We ran evGW0@r²SCAN on indium gallium aluminum antimonide (InGaAlSb3) in Cm (+3% uniaxial deformation along [001], cell otherwise fixed) and found that its calculated energy band gap is 0.91 eV. We ran r²SCAN on the V-Fe-Ir compound V4FeIr5 in P4/mmm and found that its calculated energy band gap is 0.00 eV. When sodium europium magnesium antimonide (Na2EuMgSb2) in Pmc2_1 is calculated with HSE06, the calculated energy band gap is 0.98 eV. We ran DD-PBE0+SOC on NaYO2 in P63/mmc and found that its calculated energy band gap is 6.71 eV. We ran HSE12 on scandium indium aluminum nitride (Sc2InAlN4) in R-3m and found that its calculated energy band gap is 2.91 eV. We ran HSE06 on tin lead silicide (Sn5Pb4Si3) in P3m1 (+1.5% (11-20) biaxial strain) and found that its calculated energy band gap is 0.00 eV. We ran HSEsol on LuSi2 in I41/amd and found that its calculated energy band gap is 0.00 eV. We ran LDA on RbCrTeO6 in P312 (P = 5 GPa) (remark: doubtful: the gap is so narrow that the bands may be crossed or inverted) and found that its calculated energy band gap is 0.10 eV. We ran r²SCAN on palladium boride (Pd2B) in Pnnm and found that its calculated energy band gap is 0.00 eV. When BeHgGe2P4 in I-4 is calculated with HISS, the calculated energy band gap is 1.92 eV. When the (001) surface of hafnium tantalum carbide (Hf2Ta2C3) in C2/m (5.3 Å thick film) is calculated with r²SCAN, the calculated energy band gap is 0.00 eV. We ran HSE06 on Ca3MoN4 in Pnma and found that its calculated energy band gap is 2.93 eV. We ran HSE06 on ScIr6SnB in F-43m and found that its calculated energy band gap is 0.00 eV. We ran GW (G0W0@r²SCAN) on Na2ZnSiO4 in Pc and found that its calculated energy band gap is 6.51 eV. When KAu2SbSe4 in I-42m is calculated with LDA, the calculated energy band gap is 0.00 eV. When BN in F-43m (-1% uniaxial strain along [111]) is calculated with HSE06, the calculated energy band gap is 5.90 eV. Measurements on unstrained BN (zincblende, F-43m) find a band gap of 6.4 eV (300 K, indirect). We ran HSEsol on indium aluminum nitride (InAlN2) in Pna2_1 and found that its calculated energy band gap is 2.87 eV. Experimentally, Al0.5In0.5N (alloy, wurtzite, P63mc) has an optical gap of 2.56 eV (film, sputtered on sapphire, degenerate n-type 10^20-10^21 cm-3, Burstein-Moss shifted). When C5H8N2O4S in P21/c is calculated with r²SCAN+rVV10, the calculated energy band gap is 3.94 eV. We ran HSE06 on Cs2PbBr6 in Fm-3m and found that its calculated energy band gap is 1.12 eV. When the (10-10) surface of W-Mo compound W5Mo3 in R32 (10.2 Å thick film) is calculated with r²SCAN, the calculated energy band gap is 0.00 eV. We ran RPBE on SmCrO3 (samarium chromite) in Pnma (remark: 4f levels left out) and found that its calculated energy band gap is 1.55 eV. We ran HSE06 on In2GeS4 in C2/m and found that its calculated energy band gap is 1.15 eV. We ran SOGGA11 on the Pt-Cu-Al compound Pt2Cu3Al2 in R3m and found that its calculated energy band gap is 0.00 eV. We ran HSE06 on Y2Ni2IBr in P3m1 and found that its calculated energy band gap is 0.00 eV. We ran HSE06 on rubidium magnesium indium bromide (Rb2Mg2InBr7) in I4/mmm and found that its calculated energy band gap is 4.37 eV. We ran r²SCAN on Ti2TaC2As2 in P-3m1 and found that its calculated energy band gap is 0.00 eV. We ran rSCAN on the Sr-Zn-In-Al compound SrZnInAl2 in Imm2 and found that its calculated energy band gap is 0.00 eV. We ran HSE06 on W2Se3I2Br2 in P1 and found that its calculated energy band gap is 0.00 eV. We ran MS2 on cesium copper sulfide (CsCuS6) in P-1 and found that its calculated energy band gap is 1.36 eV. As measured, it has a band gap of 2.2 eV. We ran G0W0 with spin-orbit coupling on α-niobium dioxide in I4_1/a and found that its calculated energy band gap is 1.25 eV. As measured, it has a band gap of 0.88 eV. When Ac2ClF5 in Immm is calculated with r²SCAN, the calculated energy band gap is 6.64 eV. When Sr5Br8Cl2 in P4/n is calculated with r²SCAN+rVV10, the calculated energy band gap is 5.14 eV.